{"formula": "4H-SiC", "case": "P_Si-B_Si pair", "xc": "HSE06", "remark": "shallow levels aren't counted", "only stable charge [e]": 0}
{"formula": "2H-WSe2", "sg": "P63/mmc", "case": "Nb on W's site", "xc": "HSE06", "remark": "shallow levels aren't counted", "only stable charge [e]": -1}
{"formula": "wurtzite GaN", "sg": "P63mc", "case": "Mg on Ga's site next to Si on Ga's site", "xc": "HSE06", "remark": "shallow levels aren't counted", "only stable charge [e]": 0}
{"formula": "ZnO", "case": "Na_Zn-Cl_O pair", "xc": "HSE06", "remark": "shallow levels aren't counted", "only stable charge [e]": 0}
{"formula": "Ge", "case": "Sb_Ge-S_Ge pair", "xc": "HSE06", "remark": "shallow levels aren't counted", "only stable charge [e]": 1}
{"formula": "2H-WS₂", "case": "Nb_W", "xc": "HSE06", "remark": "shallow levels aren't counted", "only stable charge [e]": -1}
{"formula": "InP", "case": "Zn_In-Si_In pair", "xc": "HSE06", "remark": "shallow levels aren't counted", "only stable charge [e]": 0}